First-principles data

monoclinic barium iridate in C2/m, Sn_Ir (site 2 of 4), 1/6 substitution by DFT-PBEsol (remark: doubtful) → substitution energy E_sub -1.81 eV
Ba2CaSe3 in P-3m1 by DFT-PBEsol → lowest zone-centre optic mode frequency (negative when imaginary) 63.67 1/cm, average high-frequency dielectric constant 5.739, orientationally averaged refractive index in the long-wavelength limit 2.396, birefringence (ne − no) 0.020
delafossite silver aluminum oxide in R-3m, evaluated at temperature T = 600 K by DFT-r2SCAN → 3rd-order/2nd-order force ratio in percent for thermal displacements with classical statistics 20, Γ_4ph as a percentage of Γ_total for heat-carrying phonons 18, percentage contribution of tunneling to thermal conductivity 2
Mg6MnGa2, thin (10-10)-oriented layer, ≈14-Å-thick layer with the outermost Ga substituted by Al, indices in the ordered crystal's lattice basis by PBEsol+DMFT → largest paramagnetic-state d-shell local moment at long times 3.178 μB, largest instantaneous d-shell magnetic moment 3.329 μB
AlP2O6F in C2/c by DFT-r2SCAN → distance to the convex hull 89 meV/atom, E_coh per atom 5.47 eV per atom, crystal density 2.74 g/cc
MoAl12 in Im-3 by r2SCAN with the coupling to phonons → γ (r2SCAN, with SOC correction if any) 10.10 mJ/(mol K²)
Na2SiP2 in Ibam by DFT-PBEsol → lowest zone-centre optic mode frequency (negative when imaginary) 71.80 1/cm
Zr4InSnN2 in P-6m2 by DFT-r2SCAN → electric field gradient Vzz at N -0.07 ×10²¹ V/m², N-site field-gradient asymmetry parameter 0.00, absolute value of eQV_zz/h at the nitrogen nucleus 0.033 MHz, highest-frequency N NQR line 0.024 MHz
K3TiS3 in C2/m by r2SCAN+rVV10 shifted to the HSE06 gap → refractive index along the b axis at 589 nm 2.00, principal refractive index at 589 nm (axis inclined 32° to c) 2.07, RI at 589 nm (vibration direction 46° from a) 2.33
amorphous Zn68In14Ga9Sn9 oxide by DFT-r2SCAN (remark: a learned potential made the glass) → zero-frequency dielectric constant 13.288
Ba2ScTaS6 in P2_1/c by r2SCAN + SOC (remark: The undoped crystal's own electrons and holes change the coefficient by 10 μV/K or more up to 10¹⁹ per cm³ at 900 K, and the second set's often at heavier doping and lower temperature too. Those values, of which some even have their sign reversed, hang on the gap, and on giving electrons and holes the same relaxation time. r2SCAN usually makes a gap too narrow. HSE06 gives these bands a gap of 1.47 eV) → Seebeck coefficient at zero doping and T = 600 K -608 μV/K, Seebeck coefficient at zero doping and T = 900 K -443 μV/K
Ti6AuZn in Pm-3 by DFT-r2SCAN → absolute value of eQV_zz/h at the zinc nucleus 0.454 MHz, highest-frequency Zn NQR line 0.129 MHz
Ca3ZnSn2 in Pnma by DFT-r2SCAN → saturation magnetisation μ_0M_s 0.017 T, spin polarisation P(EF) 52 %
Sr14Sn3P12 in R3 by r2SCAN+rVV10 → distance to the convex hull 0.0 meV/atom, E_coh per atom 3.95 eV per atom, crystal density 4.07 g/cc, formation energy E_f calculated with spin–orbit coupling (SOC) -1.182 eV per atom
La2TiRh4Ge3 in P-4m2 by DFT-r2SCAN (remark: metallic, and in good metals electrons carry most of the heat) → Pugh's ductility index (B/G) 3.17, compressional wave velocity 4.82 km s⁻¹, shear wave velocity 2.27 km s⁻¹, mean sound speed 2.55 km s⁻¹, Debye temperature 287 K, minimum lattice thermal conductivity κ_min 0.74 W m-1 K-1
LaNiRh2B in P4/mmm by DFT-r2SCAN → electric field gradient Vzz at B 0.06 ×10²¹ V/m², B-site field-gradient asymmetry parameter 0.00, absolute value of eQV_zz/h at the boron nucleus 0.058 MHz, highest-frequency B NQR line 0.029 MHz
BaPt2S4 in P2_1/m by DFT-r2SCAN → Pugh's ductility index (B/G) 2.39, compressional wave velocity 3.55 km s⁻¹, shear wave velocity 1.84 km s⁻¹, mean sound speed 2.06 km s⁻¹, Debye temperature 217 K, minimum lattice thermal conductivity κ_min 0.50 W m-1 K-1
V3MnPd12 in P4/mmm by DFT-r2SCAN → net magnetization 0.09 μB per atom
C8H6N2O2Se4 in P-1, in the C8H6N2O2S4 lattice by r2SCAN+D3(BJ)-ATM → electron band mass 0.56 m_0
Li5La5Si4N12 in P-4b2 by DFT-r2SCAN → conduction-band effective mass parallel to the ab plane 2.9 m_0, electron mass parallel to the c-axis 0.81 m_0
MnPt7Si2 in I4/mmm, uniaxial strain ε = -1% along [001] by DFT-PBEsol → net magnetization 0.42 μB per atom
α-silicon nitride in P31c, Si-site vanadium, crystallographic site 6c, frac. coords. [0.08, 0.51, 0] by r2SCAN with HSE06 band edges → E_ZPL (electron capture, initial charge 0) 3.08 eV, E_rel (e⁻ capture at q = 0) 0.67 eV, ⟨ħω⟩ (e⁻ capture, initial q = 0) 108 meV, lower limit of the Huang-Rhys parameter for electron capture at q = 0 6.2, classical CC-diagram barrier to nonradiative electron trapping by a defect of charge 0 2.18 eV, luminescence peak if a centre of charge 0 captures an electron radiatively 2.41 eV
I4BrCl in P1 by HSE06+D3(BJ) → incompressibility 10 GPa
HfSnO4 in Cmmm, interstitial Hf by r2SCAN with HSE06 band edges (remark: further charges may be stable) → ZPL energy for hole capture by the +2 charge state 2.54 eV, mean energy of the phonons coupled to hole capture by a centre of charge +2 65 meV
amorphous In15Sb5Se80 by r2SCAN with HSE06's shift (remark: a learned potential made the glass) → refractive index at 1550 nm 2.974
Tl2UCl4F2 in C2/m by r2SCAN+rVV10 shifted to the HSE06 gap → photon energy hν at the 1 per micron onset of direct absorption 5.11 eV, calculated onset energy in excess of the band gap Eg 1.49 eV, photon energy hν at the 10 per micron onset of direct absorption 6.15 eV, direct-transition absorption coefficient α(589 nm) 0.00 per μm, ideal solar cell efficiency for a 0.5 μm thick absorber with direct absorption only 0.1 %
cubic VFeSb by r2SCAN + SOC → mL(V) with spins along the a direction -0.023 μB, mL(Fe) with spins along the a direction 0.051 μB
Zr3RhAl3Ge2 in P-62m by DFT-r2SCAN → ε″ (interband, 0.5 eV) 54, ε″ (interband, 0.75 eV) 37, ε″ (interband, 1 eV) 29, ε″ (interband, 1.25 eV) 20, ε″ (interband, 1.5 eV) 21, ε″ (interband, 2 eV) 22
trigonal magnesium bismuthide, Mg 2p XPS peak, reference: magnesium, in space group 194 by DFT-r2SCAN → core-level binding energy referenced to the VBM 50.57 eV, core-level ΔEb 1.07 eV, initial-state BE shift 0.76 eV, final-state contribution to the core-level shift 0.30 eV
MgZn in Cmcm by DFT-r2SCAN → electric field gradient Vzz at Mg -0.20 ×10²¹ V/m², Mg-site field-gradient asymmetry parameter 0.16, absolute value of eQV_zz/h at the magnesium nucleus 0.964 MHz, highest-frequency Mg NQR line 0.288 MHz, electric field gradient Vzz at Zn 4.83 ×10²¹ V/m², Zn-site field-gradient asymmetry parameter 0.44
CuClF2 in P-1 by r2SCAN+rVV10 → absolute value of eQV_zz/h at the chlorine nucleus 111 MHz, highest-frequency Cl NQR line 55.6 MHz
Ru3Ga2B2 in Cmmm by DFT-PBEsol → volume per atom 11.2 Å³ per atom